Bi2AuO2I3 (P4/nmm); r2SCAN+rVV10; volume of the unit cell 411.8 Å³; number of atoms in the cell 16
C4GeMoW2 (P3m1, #156); r2SCAN+rVV10; unit-cell volume (Z = 1) 99.99 Å³
MgNbRuAl (F-43m); r2SCAN; cell volume (16 atoms) 247.3 Å³; volume per atom 15.45 Å³
As5P6Sb (P31m, #157); HSE06+D3(BJ) (remark: doubtful: it relaxed to a cell whose proportions differ from the given one's by over 8%); volume of the conventional unit cell 251.0 Å³; number of atoms in the cell 12
AgAu3Sn (Cm); r2SCAN; cell volume 185.9 Å³; number of atoms in the cell 10
LuNaTe2 (P6_3/mmc, #194); CAM-B3LYP+SOC; volume of the conventional unit cell (8 atoms) 254.6 Å³; volume per atom 31.83 Å³
TiSbCO5 (C2/m); r2SCAN+U+rVV10; unit cell volume (Z = 4) 491.8 Å³; volume per atom 15.37 Å³
Co3RhZr4 (P4/mmm, #123); MACE-MPA-0 (machine-learned potential); unit cell volume (8 atoms) 133.7 Å³; volume per atom 16.72 Å³